W-Pt-Cu compound WPt4Cu3 in No. 139
functional: EAM (force field)
unit-cell volume: 220.4 Å³
number of formula units Z: 2